Computed values

Sr2PdPtO6 (strontium palladium platinum oxide) in R-3 was studied in HSE, where its calculated minimum direct band gap equals 1.28 eV, its calculated band-gap energy (incl. SOC) equals 1.19 eV and its calculated minimum direct band gap with spin-orbit coupling equals 1.29 eV.

GaNb3O9 (gallium niobium oxide) in Pmc2_1 was studied in GW (G0W0 from r2SCAN), where its calculated minimum direct band gap equals 4.29 eV, its quasiparticle residue at the top of the valence band equals 0.74, its Z(CBM) equals 0.79, its calculated band-gap energy (incl. SOC) equals 4.26 eV and its calculated minimum direct band gap with spin-orbit coupling equals 4.29 eV.

Within HSE, FeAuO4 (iron gold oxide) in I4_1md is found to have a calculated minimum direct band gap of 1.87 eV and a calculated band-gap energy (incl. SOC) of 1.63 eV.

Cs3PrY2Se6 (cesium praseodymium yttrium selenide) in C2/m was studied in HSE (remark: 4f levels left out), where its calculated minimum direct band gap equals 3.01 eV.